Q: What does r2SCAN and r2SCAN+rVV10 give for AgCdAlTe3 (No. 8) (remark: signs depend on the cell's orientation)?
A: The r11^ion is -0.54 pm/V, the r33^ion is 0.55 pm/V, the r31^ion is 0.77 pm/V, the r53^ion is 0.60 pm/V, the r21^ion is 0.35 pm/V and the r62^ion is 0.11 pm/V.

Task: estimate the DFT (r2SCAN) result for Ag2In2GeS6 (No. 9) (remark: signs depend on the cell's orientation).
Answer: r11^ion -1.83 pm/V, r42^ion -1.20 pm/V, r53^ion 0.85 pm/V, r31^ion 0.67 pm/V, r23^ion -0.34 pm/V and r13^ion -0.62 pm/V

Q: What does r2SCAN and r2SCAN+rVV10 give for SrCuPS4 (No. 82) (remark: signs depend on the cell's orientation)?
A: The r51^ion is 2.95 pm/V, the r13^ion is 1.83 pm/V, the r41^ion is 3.95 pm/V and the r63^ion is 0.59 pm/V.

Task: estimate the DFT (r2SCAN) result for Ba(BF4)F (Pmn21) (remark: signs depend on the cell's orientation).
Answer: r33^ion -0.23 pm/V, r51^ion 0.28 pm/V, r13^ion 0.11 pm/V, r23^ion -0.20 pm/V and r42^ion 0.06 pm/V